DFT results

We ran r2SCAN on Rh8Au (space group I4/mmm) (-3% biaxial strain in the (001) plane, other dimensions held) and found that its computed E_gap is 0.00 eV.
When Mg6YLa (space group R-3m, No. 166) is calculated with r2SCAN, the mean Bader atomic volume of lanthanum is 31.6 Å³, the mean Bader atomic volume of yttrium is 24.0 Å³ and the mean Bader atomic volume of magnesium is 24.6 Å³.
We ran HSE06 on CsYZn2Cl8 (space group R-3) and found that its computed minimum direct energy gap is 5.33 eV and its computed band gap with SOC is 5.23 eV.
When Rh8ScY3 (space group R3m, No. 160) is calculated with r2SCAN, the average net Bader charge per Y atom is 1.66 e, the average net Bader charge per Sc atom is 1.60 e and the average net Bader charge per Rh atom is -0.82 e.
We ran rVV10 on Bi4Te4I3Cl (space group Cm, No. 8) and found that its atomic volume is 38.1 A^3/atom.
We ran r2SCAN+U+rVV10 on TiH2I3 (space group P63/mmc, No. 194) and found that its magnetic transition temperature from mean-field theory (MFT) is 441 K, its Curie-Weiss temperature θCW is -477 K, its magnon band width is 219 meV and its largest spin-wave velocity is 110 km/s.
We ran G0W0+BSE on InHCl (space group I4/mmm) (at 4 GPa) and found that its EB of the lowest-lying direct exciton is 0.443 eV and its refractive index at 589 nm including excitonic effects is 2.513.
We ran r2SCAN on filled skutterudite Fe4YbP12 and found that its bulk modulus B is 159 GPa. Experiment gives Fe4YbP12 (Im-3) a bulk modulus of 167 GPa (filled skutterudite, high-pressure X-ray diffraction).
When the (110) surface of InGaAs2 (space group I-42d) (12.5 Å film) is calculated with HSE06, the valence band maximum below the vacuum level is 5.30 eV.
We ran r2SCAN on ZnEu (space group P4/mmm, No. 123) and found that its DOS near EF (about ±0.4 eV) is 2.046 states/eV per atom and its largest single-site spin moment (m_max) is 6.898 Bohr magnetons.
When InZnPt2Sr (space group I-4m2, No. 119) is calculated with r2SCAN, the electronic density of states at the Fermi level N(EF) is 0.39 per eV per atom.
We ran r2SCAN on K4B10O19H4 (space group C2/c, No. 15) and found that its VB1–VB2 splitting is 0.00 eV.
When Sc2CoGa8 (space group P4/mmm) is calculated with r2SCAN, the average net Bader charge per Sc atom is 1.41 e, the average net Bader charge per Co atom is -0.59 e and the average net Bader charge per Ga atom is -0.28 e.
We ran HSE06 on Ca2SeTe (space group P4/mmm, No. 123) (remark: doubtful: it includes the strain energy of another functional's geometry) and found that its heat of formation is -1.98 eV per atom.
We ran HSE06 on C14H11NO3 (space group P21, No. 4) and found that its computed minimum direct energy gap is 3.61 eV and its computed band gap with SOC is 3.61 eV.
When Ir2B3 (space group P63/mmc, No. 194) is calculated with r2SCAN, the average imaginary part of the interband relative permittivity (800–2500 nm) is 38.
When the P-3m1 MgI2(0001)/P21/m HfSe3(001) interface is calculated with r2SCAN+rVV10, the separation work is 0.241 J m⁻², the minimum distance across the interface d_min is 3.93 Å and the interfacial dipole is -0.0403 eV.
We ran PBEsol+DMFT on neutral Pd on the Fe site in Pd4FeTi (space group Cmmm, No. 65) (36-atom cell) and found that its maximum dynamically screened moment of a d shell in the paramagnetic state is 2.523 Bohr magnetons and its largest instantaneous d-shell moment m_inst is 2.724 Bohr magnetons.
When rock salt rubidium bromide (space group Fm-3m, No. 225) is calculated with r2SCAN+rVV10, the density-of-states mass of conduction electrons is 0.38 m_e, the NC (300 K) is 5.8e+18 cm^-3, the splitting between the lowest and second-lowest conduction bands is 2.76 eV, the effective mass (holes) is 3.0 m_e, the valence band DOS mass is 6.8 m_e and the valence-band effective DOS at 300 K is 4.4e+20 cm^-3.
We ran PBEsol on a substitutional In impurity at the Hf site in SnHfO4 (space group I-4m2, No. 119) (1 in 5) and found that its total spin magnetic moment of the cell is 1 Bohr magnetons and its largest single-site spin moment (m_max) is 0.121 Bohr magnetons.
We ran r2SCAN on W16Ti12C19 (space group R3m, No. 160) and found that its net magnetization is 0.00 μB/atom.
We ran r2SCAN on MoNb2Hf (space group F-43m, No. 216) and found that its atomic volume is 18.1 A^3/atom.
When Sn2AgCaS4 (space group P2/m, No. 10) is calculated with r2SCAN, the shear modulus is 28.1 GPa, the E is 73.3 GPa, the Poisson ratio (ν) is 0.31, the mass density is 4.75 g/cm^3, the hydrostatic bulk modulus is 62.6 GPa and the AU is 0.46.
We ran HSE06 on n-type conduction in Bi2CaO4 (space group C2/c, No. 15) and found that its maximum PF/τ at 300 K with a Seebeck coefficient of at least 100 μV/K in magnitude is 7.7 ×10¹⁰ W/(m K² s).